WC run on LaMnIn5 in P4/mmm, +0.5% biaxial strain in the (100) plane finished: mean density of states in a window of roughly ±0.2 eV centred on E_F = 0.601 states/eV per atom, spin polarisation near the Fermi level = -25.67 %, maximum spin magnetic moment on a single atom = 3.040 μ_B
TASK run on RuPd3Ge4 in Pm, +3% biaxial strain in the (001) plane finished: mean density of states in a window of roughly ±0.2 eV centred on E_F = 0.379 states/eV per atom
GGA-PBEsol run on CsCd4Bi3 in P4/mmm finished: mean density of states in a window of roughly ±0.2 eV centred on E_F = 0.208 states/eV per atom
GGA-PBEsol run on AgMo4 in I4/m finished: mean density of states in a window of roughly ±0.2 eV centred on E_F = 0.925 states/eV per atom, Voigt–Reuss–Hill shear modulus = 68.39 GPa, modulus of elasticity (Hill average) = 187.0 GPa, C11 = 326.4 GPa, C12 = 169.1 GPa, C13 = 195.7 GPa
optB88-vdW run on gold (Au) in I4/mmm finished: mean density of states in a window of roughly ±0.2 eV centred on E_F = 0.287 states/eV per atom, Fermi velocity averaged over the Fermi surface = 13.71 10⁵ m/s
r2SCAN-L run on AlSi in P2_1/m finished: mean density of states in a window of roughly ±0.2 eV centred on E_F = 0.317 states/eV per atom, Fermi velocity averaged over the Fermi surface = 11.22 10⁵ m/s
optB88-vdW run on Ta5Cu in Cmmm finished: mean density of states in a window of roughly ±0.2 eV centred on E_F = 0.773 states/eV per atom
r²SCAN run on PbHgCu2S2Te2 in Fmm2, on the lattice of Cu2HgGeS2Te2 finished: mean density of states in a window of roughly ±0.2 eV centred on E_F = 0.172 states/eV per atom
GGA-PBEsol run on MoNb5 in Cmmm, -3.6% uniaxial strain along [010] finished: mean density of states in a window of roughly ±0.2 eV centred on E_F = 1.152 states/eV per atom, applied uniaxial stress (σ > 0 for tension) = -2.838 GPa
TM run on β-molybdenum digermanide, +0.8% uniaxial strain along [110] finished: mean density of states in a window of roughly ±0.2 eV centred on E_F = 0.201 states/eV per atom, Fermi velocity averaged over the Fermi surface = 4.151 10⁵ m/s, ΔE vs. the undeformed cell = 0.838 meV per atom, applied uniaxial stress (σ > 0 for tension) = 2.403 GPa
HSE06 run on Zr2Sb(100) in I4/mmm, 4.1 Å film finished: mean density of states in a window of roughly ±0.2 eV centred on E_F = 0.982 states/eV per atom
optPBE-vdW run on Al2V5C3 in R-3m finished: mean density of states in a window of roughly ±0.2 eV centred on E_F = 0.526 states/eV per atom
TASK run on Al4GaPt(110) in I4_1/amd, 6.3 Å film finished: mean density of states in a window of roughly ±0.2 eV centred on E_F = 0.349 states/eV per atom
r2SCAN+rVV10 run on PdAuSn6 in R-3 finished: mean density of states in a window of roughly ±0.2 eV centred on E_F = 0.404 states/eV per atom
GGA-PBEsol run on CuPdAsO in P4/nmm, +1.5% biaxial strain in the (001) plane finished: mean density of states in a window of roughly ±0.2 eV centred on E_F = 0.529 states/eV per atom, ΔE vs. the undeformed cell = 4.095 meV per atom, half-trace of the in-plane stress tensor (compression negative) = 3.026 GPa
r²SCAN run on MnV3Ti2 in R-3m finished: mean density of states in a window of roughly ±0.2 eV centred on E_F = 1.196 states/eV per atom